First-principles data

crystal & space group & functional & remark & electron effective mass [m_e] \\
\hline
ordered GaAs$_{0.8}$P$_{0.2}$ & Imm2 & DFT-PBEsol & - & 0.04 \\
ZnAlAsS & R3m & DFT-r2SCAN & - & 0.20 \\
Ba4Ir3O10 & Cmce & DFT-HSE06 & - & 3.40 \\
RaPb$_3$Cl$_8$ & Pm-3m & r2SCAN+rVV10 & - & 0.47 \\
ordered Ga$_{0.6}$Al$_{0.4}$P$_{0.8}$Sb$_{0.2}$ & R3m & DFT-r2SCAN & doubtful & 0.21 \\
PbAu$_2$Cl$_8$ & I422 & r2SCAN+rVV10 & - & 0.98 \\
Y$_2$ZnO$_4$ & C2/m & DFT-r2SCAN & - & 0.59 \\
La$_2$NI$_3$ & C2/m & r2SCAN+rVV10 & - & 1.40 \\
Sr$_2$CrN$_3$ & P-1 & DFT-r2SCAN & - & 1.60 \\
Al$_2$Ge$_2$O$_7$ & P2$_1$/c & DFT-r2SCAN & - & 0.40 \\
Ce$_3$CmV$_4$O$_{16}$ & C222 & r2SCAN+U & - & 1.00 \\
Dy(OH)2Cl & P21/m & r2SCAN+rVV10 & - & 0.96 \\
Ba$_2$Ga$_2$O$_5$ & Imma & DFT-r2SCAN & - & 0.25 \\
Li$_3$Ca$_2$TaSe$_6$ & C2/m & DFT-r2SCAN & - & 0.98 \\
MnMoF5 & C2/c & r2SCAN+U & - & 1.10 \\
C4H5NO4Se & P-1 & r2SCAN+D3(BJ) & doubtful & 2.01 \\
ZnSnTeO$_6$ & P-31c & DFT-r2SCAN & - & 0.27 \\
ordered PdSi$_{0.5}$Ge$_{0.5}$S$_3$ & Cm & r2SCAN+rVV10 & - & 0.51 \\
C$_8$H$_{16}$CoO$_{12}$ & P-1 & r2SCAN+U+rVV10 & - & 3.90 \\
ScNbCo$_2$Sb$_2$ & Pmn2$_1$ & DFT-r2SCAN & - & 1.60 \\
SrAg2NiF6 & P21/c & r2SCAN+U & - & 0.51 \\
ordered Sc$_{0.25}$In$_{0.5}$Al$_{0.25}$N & Amm2 & DFT-PBEsol & - & 0.19 \\
C$_{24}$H$_{24}$CuN$_6$O$_8$S$_2$ & P-1 & r2SCAN+rVV10 & - & 14.00 \\
YIn(BO$_3$)$_2$ & R-3 & DFT-r2SCAN & - & 0.61 \\